Computed values

crystal  space group  case  method  remark  result
rhombohedral BaBiO3  R-3  O vacancy  r2SCAN with HSE06 band edges  further charges may be stable  charge-state transition level (2+/0) referenced to the VBM 0.73 eV; charge-state transition level (2+/0) under the CBM 0.03 eV
Sc₃Ga₅O₁₂  Ia3̄d  V_Sc  HSE06  -  charge-state transition level (-/3-) referenced to the VBM 1.74 eV; charge-state transition level (-/3-) under the CBM 3.70 eV
melt-quenched amorphous Al₄₀O₆₀  -  Ge_Al, avg. over sites  HSE06  this method failed its lab check; a learned potential made the glass  charge-state transition level (+/0) referenced to the VBM 3.85 eV; donor ionization energy (+/0) 1.61 eV; acceptor ionization energy (0/-) 3.03 eV; charge-state transition level (0/-) under the CBM 2.43 eV; charge-state transition level (+/-) referenced to the VBM 3.44 eV; charge-state transition level (+/-) under the CBM 2.02 eV
Sn₃TeSe₈  R3̄m  Co_Sn  r2SCAN+rVV10 with HSE06 band edges  -  acceptor ionization energy (0/-) 0.17 eV; charge-state transition level (0/-) under the CBM 0.13 eV
beta-Si3N4  P63/m  Cd on Si's site  DD-RSH-CAM  further charges may be stable  charge-state transition level (+/0) referenced to the VBM 0.44 eV; donor ionization energy (+/0) 6.48 eV; acceptor ionization energy (0/-) 1.51 eV; charge-state transition level (0/-) under the CBM 5.41 eV; charge-state transition level (-/2-) referenced to the VBM 2.28 eV; charge-state transition level (-/2-) under the CBM 4.63 eV
CsTmZnTe₃  Cmcm  Ba_Cs  r2SCAN+rVV10 with HSE06 band edges  4f levels left out  charge-state transition level (+/-) referenced to the VBM 1.88 eV; charge-state transition level (+/-) under the CBM 0.21 eV
kesterite Cu₂ZnGeS₄  I4̄  Zn_Ge  r2SCAN with HSE06 band edges  -  acceptor ionization energy (0/-) 0.10 eV; charge-state transition level (0/-) under the CBM 1.81 eV; charge-state transition level (-/2-) referenced to the VBM 0.51 eV; charge-state transition level (-/2-) under the CBM 1.39 eV
InAsSe₃  Cmc2₁  Ce_In  r2SCAN+rVV10 with HSE06 band edges  further charges may be stable  charge-state transition level (+/0) referenced to the VBM 0.41 eV; donor ionization energy (+/0) 0.81 eV
sinoite (Si₂N₂O)  -  (F_O + F_O) complex  r2SCAN  -  charge-state transition level (2+/0) referenced to the VBM 2.58 eV; charge-state transition level (0/2-) referenced to the VBM 3.75 eV
Na₃Sn₂ClF₆  R3̄c  Tb_Na, 12c site (0, 0, 0.18)  r2SCAN with HSE06 band edges  further charges may be stable; 4f levels left out  charge-state transition level (2+/+) referenced to the VBM 2.61 eV; charge-state transition level (2+/+) under the CBM 1.62 eV
anatase TiO2  I41/amd  interstitial Mo  DD-RSH-CAM  -  charge-state transition level (4+/3+) referenced to the VBM 3.58 eV; charge-state transition level (4+/3+) under the CBM 1.06 eV
m-HfO₂  -  (Si_Hf + Y_Hf) complex  PBE0  some electrons of Si_Hf–Y_Hf(-2) may be the host's own; some electrons of Si_Hf–Y_Hf(-3) may be the host's own  charge-state transition level (2-/3-) referenced to the VBM 5.62 eV
Hg2CdZnS4  I-42m  Li on Zn's site  HSE06  -  charge-state transition level (+/-) referenced to the VBM 0.42 eV; charge-state transition level (+/-) under the CBM 0.94 eV
dmitryivanovite (CaAl₂O₄)  -  Alᵢ  r2SCAN with HSE06 band edges  further charges may be stable  charge-state transition level (3+/+) referenced to the VBM 4.65 eV; charge-state transition level (3+/+) under the CBM 1.61 eV
gamma-Mg₂GeO₄  -  Cl_O  HSE06  further charges may be stable  charge-state transition level (+/-) referenced to the VBM 4.33 eV; charge-state transition level (+/-) under the CBM 0.89 eV
Bi14Mo5O36  C2  O vacancy, site 4c at 0.12 0.78 0.02  r2SCAN with HSE06 band edges  further charges may be stable  charge-state transition level (2+/+) referenced to the VBM 2.60 eV; charge-state transition level (2+/+) under the CBM 1.04 eV; charge-state transition level (+/0) referenced to the VBM 3.15 eV; donor ionization energy (+/0) 0.48 eV
tetragonal AgMg2InTe4  I-42m  Sm-for-Ag substitution  HSE06  further charges may be stable; 4f levels left out  charge-state transition level (2+/+) referenced to the VBM 1.51 eV; charge-state transition level (2+/+) under the CBM 0.55 eV; charge-state transition level (+/0) referenced to the VBM 2.00 eV; donor ionization energy (+/0) 0.06 eV
Sr₄SbAsO  I4mm  As_O  r2SCAN+rVV10 with HSE06 band edges  -  charge-state transition level (2+/+) referenced to the VBM 0.12 eV; charge-state transition level (2+/+) under the CBM 1.62 eV; charge-state transition level (+/0) referenced to the VBM 0.47 eV; donor ionization energy (+/0) 1.27 eV; acceptor ionization energy (0/-) 1.55 eV
AgZnGaS₃  Cm  V_Zn  r2SCAN with HSE06 band edges  further charges may be stable  charge-state transition level (-/2-) referenced to the VBM 0.87 eV; charge-state transition level (-/2-) under the CBM 1.06 eV
chalcopyrite AgGaSe2  I-42d  Se on Ga's site  HSE06  -  charge-state transition level (+/0) referenced to the VBM 0.54 eV; donor ionization energy (+/0) 0.86 eV; acceptor ionization energy (0/-) 0.78 eV; charge-state transition level (0/-) under the CBM 0.62 eV
Ca₆SnO₈  Fm3̄m  Hᵢ  DD-RSH-CAM  -  charge-state transition level (+/-) referenced to the VBM 5.27 eV; charge-state transition level (+/-) under the CBM 1.26 eV
CaMg(AsO₄)F  C2/c  V_F  HSE06  -  charge-state transition level (+/-) referenced to the VBM 4.23 eV; charge-state transition level (+/-) under the CBM 2.09 eV
C₁₁H₁₀Cu₂I₂N₂S  P1̄  O_N, on the 2i (0.13, 0.42, 0.38) site  HSE06  -  charge-state transition level (+/0) referenced to the VBM 0.91 eV; donor ionization energy (+/0) 1.86 eV
Sr₄Zr₃TiO₁₂  P1̄  Zr_Sr, on the 2i (0.5, 0.98, 0.74) site  HSE06  further charges may be stable  charge-state transition level (2+/+) referenced to the VBM 3.87 eV; charge-state transition level (2+/+) under the CBM 0.36 eV